DFT results

With r²SCAN+rVV10, we obtain for monoclinic SnWS4 in P2/m, No. 10 a volume of the unit cell of 127.1 Å³ and a number of atoms in the cell of 6.

With r2SCAN, we obtain for monoclinic SbTe2Se3 in Pm, No. 6 a volume of the unit cell (Z = 1) of 172.2 Å³.